MoCuO₄ (Cmmm) by revTPSS (remark: doubtful: it includes the strain energy of another functional's geometry) → formation energy -1.27 eV per atom; vs measured: MoCuO4 (P-1): formation enthalpy -226.6 kcal/mol
Mo₇Tc₂Tl (P4/nmm), spin polarisation off by r2SCAN+rVV10 → volume 16.3 Å³ per atom
VO₂ (Imm2) by r2SCAN+U → distance to the next valence band of its spin 0.00 eV
Cu₂MgGeTe₄ (I4̄2m), Mg antisite on the Ge site, at the chemical potential limit most favorable to the defect by r2SCAN+rVV10 with HSE06 band edges (remark: further charges may be stable) → formation energy with Fermi level in mid gap 1.21 eV
YRu₂Al₂B (P4/mmm) by DFT (r2SCAN) → elastic constant (C11) 371 GPa, elastic constant (C12) 91.4 GPa, elastic constant (C13) 55.9 GPa, elastic constant (C33) 268 GPa, elastic constant (C44) 70.2 GPa, elastic constant (C66) 116 GPa
La5Si3 on InP(001) by r2SCAN with HSE06 band edges (remark: this method failed its lab check) → electron barrier 0.10 eV, hole barrier 1.23 eV
Ti₂Nb₆Sn (C2/m) by DFT (r2SCAN) → colour CIELAB (L*) 80, colour CIELAB (a*) 1, colour CIELAB (b*) 3, colour CIELAB (C*) 4
LiFe₆Ge₅ (R3̄m) by DFT (r2SCAN) → bulk modulus 116 GPa
Fe₈Co₂Ge (C2/m) by DFT (r2SCAN) → volume 11.8 Å³ per atom
Sr₃GaAlSi₂ (Imm2) by DFT (r2SCAN) → electrons per atom (filled shells, Si 3p) 3.7, band centre from the Fermi level (filled shells, Si 3p) -2.08 eV
(110) Rb₂NaRhF₆ surface (Fm3̄m), 6.0 Å thin film by hybrid DFT (HSE06) → mean distance to the nearest neighbour 2.149 Å, distance between the film's outermost nuclei 5.403 Å, shortest distance between two atoms 1.937 Å
Cd2BeBr6 (C2/c) by r2SCAN+rVV10 → field gradient Vzz (Cd) 8.80 ×10²¹ V/m², field gradient's asymmetry (Cd) 0.88, field gradient Vzz (Be) 0.081 ×10²¹ V/m², field gradient's asymmetry (Be) 0.21, quadrupole coupling size (Be) 0.104 MHz, highest NQR line (Be) 0.052 MHz
Cd₂Sn₂As₃P (C2) by r2SCAN with spin–orbit coupling (remark: The undoped crystal's own electrons and holes change the coefficient by 10 μV/K or more up to 10¹⁸ per cm³ at 300 K, up to 10¹⁹ at 600 K and up to 10¹⁹ at 900 K, and the second set's often at heavier doping and lower temperature too. Those values, of which some even have their sign reversed, hang on the gap, and on giving electrons and holes the same relaxation time. r2SCAN usually makes a gap too narrow. HSE06 gives these bands a gap of 0.50 eV) → undoped carriers of each sign (300 K) 3.6e+16 per cm³, undoped carriers of each sign (600 K) 6.3e+17 per cm³, undoped carriers of each sign (900 K) 2.5e+18 per cm³
Y4Ge2SeS (P2/m) by DFT (r2SCAN) → unscreened plasma energy of free electrons 2.04 eV, least unscreened plasma energy over polarisations 1.84 eV, lowest plasmon 15.82 eV, sunlight absorbed by an opaque piece 62 %, daylight through a 10 nm film 44 %, width of hyperbolic range 0.00 eV
KV₃O₇ (Pmmn) by r2SCAN+U → largest atomic moment 0.67 μB, magnetisation 0.00 T, lead of parallel spins over the best other order -1 meV per magnetic atom
Ca₂Pd₂Ge (Fdd2), conduction electrons by r2SCAN with spin–orbit coupling (remark: The undoped crystal's own electrons and holes change the coefficient by 10 μV/K or more up to 10²¹ per cm³ at 300 K, up to 10²¹ at 600 K and up to 10²¹ at 900 K, and the second set's often at heavier doping and lower temperature too. Those values hang on the overlap, and on giving electrons and holes the same relaxation time. HSE06 gives these bands no gap) → highest power factor over relaxation time (300 K) 5.4 ×10¹⁰ W/(m K² s), highest power factor over relaxation time (600 K) 9.0 ×10¹⁰ W/(m K² s), highest power factor over relaxation time (900 K) 5.1 ×10¹⁰ W/(m K² s)
SrRhP (Pnma) by r2SCAN+rVV10, with independent particles → film's extinction coefficient k at 365 nm 1.42, film's refractive index n at 365 nm 2.01
Ti₃NbAu₂C₂ (P3m1) by DFT (r2SCAN) → shear modulus 67.7 GPa, Young's modulus 180 GPa, Poisson ratio 0.33, density 9.62 g/cm³, hydrostatic bulk modulus 178 GPa, universal anisotropy index 0.42
Pb₂SmAl₃O₈ (Pn3̄m) by DFT (r2SCAN) → bulk modulus 108 GPa
MgP₄ (P2₁/c), Mg diffusing interstitially, ion charge: 2, path: the easiest that leads in all three directions by r2SCAN on a learned potential's paths → migration barrier in all three directions 1.20 eV
Ti₄NiC₂ (Cmcm) by DFT (r2SCAN) → elastic constant (C44) 105 GPa, elastic constant (C55) 112 GPa, elastic constant (C66) 140 GPa
K₆InO₄ (P6₃mc) by DFT (r2SCAN) → mean Bader charge (K) 0.74 e, mean Bader charge (In) 1.57 e, mean Bader charge (O) -1.44 e
Rb₂NiPt₂Se₄ (Fmmm) by r2SCAN+rVV10 → electrons per atom (filled shells, Rb 4p) 6.0, band centre from the valence band top (filled shells, Rb 4p) -11.77 eV, electrons per atom (filled shells, Ni 3d) 8.8, band centre from the valence band top (filled shells, Ni 3d) -1.44 eV, electrons per atom (filled shells, Pt 5d) 8.8, band centre from the valence band top (filled shells, Pt 5d) -3.02 eV
ScIn₇O₁₂ (C2/c) by the study of doping limits (r2SCAN, against HSE06's band edges) → p-type doping limit above the valence-band top 0.87 eV, n-type doping limit below the conduction-band bottom -1.62 eV
Mn2Ni3Al (P-3m1) by DFT (r2SCAN) → states at the Fermi level 0.72 per eV per atom
(311) ZrMo₂ Laves phase surface by DFT (r2SCAN) → work function 3.86 eV
Cs₂BaHgF₆ (Fm3̄m) by DFT (r2SCAN) → volume 22.3 Å³ per atom
TbAuSn (P63mc), holes by hybrid DFT (HSE06) → Seebeck coefficient at 300 K (doping 1e+18 per cm³) -14 μV/K, Seebeck coefficient at 300 K (doping 1e+19 per cm³) -14 μV/K, Seebeck coefficient at 300 K (doping 1e+20 per cm³) -11 μV/K, Seebeck coefficient at 300 K (doping 1e+21 per cm³) 2 μV/K
LaY₂Bi₃ (P3̄m1) by hybrid DFT (HSE06) → calculated band gap 0.00 eV
FeN₂F₂ (C2/m) by r2SCAN+rVV10 and HSE06 → highest polar longitudinal frequency 455 cm-1
LiSr₂InBr₆ (R3) by hybrid DFT (HSE06) → calculated least direct gap 4.04 eV, calculated band gap with spin-orbit coupling 3.98 eV
VNi4Pt4 (I4/mmm) by DFT (r2SCAN) → mean spins with what they induce (V) 2.48 μB